First-principles data

Formula & Space group & Theory & Mean atomic volume [Å3/atom] \\
\hline
Ba₃ScTe₅ & P6₃/mcm & r2SCAN+rVV10 & 34.2 \\